Simulation summary

La2Ga6Al [P-3m1, trigonal] by r2SCAN meta-GGA → ΔE_hull 34 meV per atom, cohesive energy (E_coh) 3.74 eV/atom, electronic DOS g(E_F) 0.27 per eV per atom, unrenormalised electronic heat capacity coefficient 5.67 mJ/(mol K²), density 6.50 g/cm3
BaSr12Ca3 [P4/mmm, tetragonal] by r2SCAN meta-GGA → cohesive energy (E_coh) 1.85 eV/atom, electronic DOS g(E_F) 0.84 per eV per atom, unrenormalised electronic heat capacity coefficient 31.5 mJ/(mol K²), density 2.48 g/cm3
Ta6CrRu5 [Cmmm, orthorhombic] by r2SCAN meta-GGA → ΔE_hull 52 meV per atom, cohesive energy (E_coh) 7.22 eV/atom, electronic DOS g(E_F) 0.87 per eV per atom, unrenormalised electronic heat capacity coefficient 24.6 mJ/(mol K²), density 14.66 g/cm3, formation enthalpy with spin-orbit coupling -0.341 eV/atom
Hf2ZrTiN4 [P-6m2, hexagonal] by PBEsol+DMFT → γ 5.464 mJ/(mol K²)
Ni3RhGe4 [Pm, monoclinic] by r2SCAN meta-GGA → ΔE_hull 0.0 meV per atom, cohesive energy (E_coh) 4.70 eV/atom, electronic DOS g(E_F) 0.27 per eV per atom, unrenormalised electronic heat capacity coefficient 5.20 mJ/(mol K²), density 8.57 g/cm3
Mn2W7 [P-3m1, trigonal] by PBEsol+DMFT → γ 63.792 mJ/(mol K²)
amorphous Ga50Si30W20 oxide by r²SCAN+rVV10 (remark: a learned potential made the glass) → lattice vibrational entropy at 300 K 2.27 k_B per atom, vibrational zero-point energy 82.5 meV per atom
CaPdAl3 [P2_1/m, monoclinic] by r2SCAN meta-GGA → ΔE_hull 71 meV per atom, cohesive energy (E_coh) 3.96 eV/atom, electronic DOS g(E_F) 0.43 per eV per atom, unrenormalised electronic heat capacity coefficient 5.10 mJ/(mol K²), density 3.91 g/cm3
WCrCo2 [P4/mmm, tetragonal] by r2SCAN meta-GGA → ΔE_hull 225 meV per atom, cohesive energy (E_coh) 5.00 eV/atom, electronic DOS g(E_F) 0.52 per eV per atom, unrenormalised electronic heat capacity coefficient 4.88 mJ/(mol K²), density 12.41 g/cm3, formation enthalpy with spin-orbit coupling 0.231 eV/atom
NbZrGe2As2 [P4mm, tetragonal], with the lattice vectors of HfZrGe2As2 by PBEsol+DMFT → γ 3.924 mJ/(mol K²)
ScPd2Bi [Fm-3m] by r2SCAN meta-GGA → ΔE_hull 113 meV per atom, cohesive energy (E_coh) 4.31 eV/atom, electronic DOS g(E_F) 0.32 per eV per atom, unrenormalised electronic heat capacity coefficient 3.00 mJ/(mol K²), density 10.3 g/cm3, formation enthalpy with spin-orbit coupling -0.633 eV/atom
ScCrC2 [P6_3/mmc, hexagonal] by r2SCAN meta-GGA → ΔE_hull 1 meV per atom, cohesive energy (E_coh) 6.07 eV/atom, electronic DOS g(E_F) 0.37 per eV per atom, unrenormalised electronic heat capacity coefficient 3.48 mJ/(mol K²), density 4.83 g/cm3
Mo5FeRh6 [Immm, orthorhombic] by r2SCAN meta-GGA → ΔE_hull 49 meV per atom, cohesive energy (E_coh) 5.61 eV/atom, electronic DOS g(E_F) 0.59 per eV per atom, unrenormalised electronic heat capacity coefficient 16.7 mJ/(mol K²), density 11.18 g/cm3
Cu2ZnTiS4 [I-42m] by r2SCAN meta-GGA → phonon contribution to the entropy (T = 50 K) 29.6 J/(mol K), phonon contribution to the entropy (T = 100 K) 84.0 J/(mol K), phonon contribution to the entropy (T = 200 K) 176.8 J/(mol K), phonon contribution to the entropy (T = 298 K) 244.8 J/(mol K), phonon contribution to the entropy (T = 600 K) 376.8 J/(mol K), phonon contribution to the entropy (T = 1000 K) 476.8 J/(mol K)
BaAgVTe3 [P2_1/m, monoclinic] by r²SCAN+rVV10 → ΔE_hull 51 meV per atom, cohesive energy (E_coh) 3.90 eV/atom, electronic DOS g(E_F) 0.34 per eV per atom, unrenormalised electronic heat capacity coefficient 4.74 mJ/(mol K²), density 6.49 g/cm3, formation enthalpy with spin-orbit coupling -0.922 eV/atom
Mn3Co20B6 [Fm-3m, cubic] by r2SCAN meta-GGA → ΔE_hull 44 meV per atom, cohesive energy (E_coh) 5.01 eV/atom, electronic DOS g(E_F) 0.75 per eV per atom, unrenormalised electronic heat capacity coefficient 51.3 mJ/(mol K²), density 8.23 g/cm3
MgPd6In [I4mm, tetragonal] by r2SCAN meta-GGA → ΔE_hull 6 meV per atom, cohesive energy (E_coh) 4.07 eV/atom, electronic DOS g(E_F) 0.76 per eV per atom, unrenormalised electronic heat capacity coefficient 14.32 mJ/(mol K²), density 10.35 g/cm3
inverse perovskite Sc3AlC by r2SCAN meta-GGA → phonon contribution to the entropy (T = 50 K) 4.0 J/(mol K), phonon contribution to the entropy (T = 100 K) 25.0 J/(mol K), phonon contribution to the entropy (T = 200 K) 74.5 J/(mol K), phonon contribution to the entropy (T = 298 K) 114.0 J/(mol K), phonon contribution to the entropy (T = 600 K) 193.5 J/(mol K), phonon contribution to the entropy (T = 1000 K) 255.5 J/(mol K)
V6Cr5Fe [Immm] by r2SCAN meta-GGA → ΔE_hull 12 meV per atom, cohesive energy (E_coh) 4.20 eV/atom, electronic DOS g(E_F) 0.74 per eV per atom, unrenormalised electronic heat capacity coefficient 21.0 mJ/(mol K²), density 6.80 g/cm3
Y2ScZr [Amm2, orthorhombic] by r2SCAN meta-GGA → ΔE_hull 89 meV per atom, cohesive energy (E_coh) 4.41 eV/atom, electronic DOS g(E_F) 1.07 per eV per atom, unrenormalised electronic heat capacity coefficient 10.04 mJ/(mol K²), density 4.58 g/cm3
CaAg2F5 [Pbcn, orthorhombic] by r2SCAN meta-GGA → ΔE_hull 125 meV per atom, cohesive energy (E_coh) 3.79 eV/atom, electronic DOS g(E_F) 0.13 per eV per atom, unrenormalised electronic heat capacity coefficient 2.40 mJ/(mol K²), density 4.69 g/cm3
Sb3Te2 [R-3m, rhombohedral] by r²SCAN+rVV10, quasi-harmonic to first order, at constant pressure, with the electrons' part, if any → constant-pressure heat capacity C_p at 300 K computed with the r2SCAN functional 127.0 J/(mol K)
CaCo3CuB [P6/mmm, hexagonal], (0001) biaxial strain, ε = -1.5% by PBEsol+DMFT → γ 44.448 mJ/(mol K²)
Se2Cl2 [P21/c] by r²SCAN+rVV10 → phonon contribution to the entropy (T = 50 K) 38.4 J/(mol K), phonon contribution to the entropy (T = 100 K) 79.6 J/(mol K), phonon contribution to the entropy (T = 200 K) 135.6 J/(mol K), phonon contribution to the entropy (T = 298 K) 172.4 J/(mol K), phonon contribution to the entropy (T = 600 K) 240.0 J/(mol K), phonon contribution to the entropy (T = 1000 K) 290.4 J/(mol K)